Calculated properties

1. L-FMg₂N: r2SCAN+rVV10 density 3.12 g/cm³, energy above competing phases 1 meV/atom, cohesive energy 4.39 eV/atom; vs lab value: density = 3.07 g/cm³ (tetragonal, X-ray density, powder X-ray diffraction)
2. wurtz-kesterite copper zinc silicon sulfide, T = 600 K: r2SCAN frequency below which heat is carried in 100 nm grains (50%) 47 cm-1, frequency below which heat is carried in 100 nm grains (90%) 74 cm-1
3. AlMg₃Sr₄ (P4/mmm), neutral strontium vacancy (V_Sr) (8-fold site), 32-atom cell, chemical potentials of the pure elements: HSE06 (remark: doubtful: it includes the strain energy of another functional's geometry) defect formation energy 1.34 eV
4. vacancy-ordered double perovskite Cs2TeBr6 (Fm-3m), (110) surface, ending in half a plane of Br over Cs2TeBr2: r2SCAN+rVV10 tensile surface stress averaged over directions 0.0 N/m
5. Mo2IrCuAl2 (F222): PET-OMAD-S (machine-learned potential) bulk modulus 196 GPa
6. Al₃Pt₄Zn(100) surface (I4/mmm), 8.0 Å thick: r2SCAN+SOC (remark: doubtful: it includes the strain energy of another functional's geometry) surface energy 1.53 J/m2
7. Ba2Bi2O2S3 (C2/m): r2SCAN+rVV10 field gradient Vzz (Ba) 7.32 ×10²¹ V/m², field gradient's asymmetry (Ba) 0.22, quadrupole coupling size (Ba) 41.8 MHz, highest NQR line (Ba) 21.0 MHz, field gradient Vzz (Bi) -48.8 ×10²¹ V/m², field gradient's asymmetry (Bi) 0.03
8. Cd₂Pb₄S₃Se₃ (P1): PBEsol volume 25.1 Å³/atom
9. CdCl₆RhTl (P312): r2SCAN+rVV10 shifted to the HSE06 gap refractive index at long wavelengths 1.98, electronic permittivity 3.93, refractive index at 589 nm 2.07, birefringence at long wavelengths 0.019, birefringence at 589 nm 0.034, Abbe number 14
10. MgHgO2 (R-3m), Hg on Mg's site, in equilibrium with the phases into which the crystal would decompose: r2SCAN with HSE06 band edges formation energy with Fermi level in mid gap 1.00 eV
11. Ca₀.₇Be₀.₃O gate dielectric on GaN: r2SCAN with hybrid band edges (remark: a learned potential made the glass) hole barrier 1.145 eV
12. N₃WY (Pm): r2SCAN (remark: without LO-TO splitting) top optical phonon 933 cm-1
13. In₄IrLa₂Pt (Amm2): r2SCAN reflectance (450 nm) 51 %, reflectance (550 nm) 52 %, reflectance (633 nm) 55 %, reflectance (650 nm) 55 %
14. CsF₃Na₂ (Immm): r2SCAN density 3.78 g/cm³, energy above competing phases 28 meV/atom, cohesive energy 3.80 eV/atom
15. InAl3P3Sb (Amm2): PBEsol energy of formation -0.30 eV/atom
16. Ag₄O₄STe (P2₁3): r2SCAN (remark: signs depend on the cell's orientation) second-harmonic coefficient (d14) -15.6 pm/V
17. La₂Mg₃Pd₂(100) surface (C2/m), 4.8 Å thick: rev-vdW-DF2 (remark: doubtful: it includes the strain energy of another functional's geometry) surface energy 1.10 J/m2
18. CrTiAsO6 (P-31c), at 600 K: r2SCAN+U cubic forces at classical thermal displacements percent of harmonic 17, four phonon percent of heat carrying phonons scattering 6, tunnelling percent of conductivity 11
19. Ta₀.₉Sc₀.₁O₂.₄ gate dielectric on GaN: r2SCAN (remark: a learned potential made the glass) insulator density 6.589 g/cm³, insulator's optical permittivity 3.896
20. wurtzite aluminum phosphide(213̄0) surface (P6₃mc), AlP termination above AlP, from the bulk band edges: HSE06 surface electron affinity 3.42 eV
21. Pd₃Zn₂Zr₂ (C2/m): r2SCAN interband ε2 (0.5 eV) 79, interband ε2 (0.75 eV) 56, interband ε2 (1 eV) 43, interband ε2 (1.25 eV) 33, interband ε2 (1.5 eV) 23, interband ε2 (2 eV) 15
22. SrFeOSe (Cmc21): r2SCAN largest spin moment within a sphere 3.04 μB, mean spin splitting in the top 1 eV of filled states 0.005 eV, mean spin splitting in the bottom 1 eV of empty states 0.019 eV, best other order less best altermagnet 1.4 meV per magnetic atom
23. Ba₂InO₆Te (Fm3̄m): r2SCAN interband ε2 (0.5 eV) 0.00, interband ε2 (0.75 eV) 0.00, interband ε2 (1 eV) 0.00, interband ε2 (1.25 eV) 0.13, interband ε2 (1.5 eV) 3.3, interband ε2 (2 eV) 1.3
24. CuHfPdTi (P4mm): r2SCAN field gradient Vzz (Hf) 7.97 ×10²¹ V/m², field gradient's asymmetry (Hf) 0.00, quadrupole coupling size (Hf) 650 MHz, highest NQR line (Hf) 139 MHz, field gradient Vzz (Ti) 1.50 ×10²¹ V/m², field gradient's asymmetry (Ti) 0.00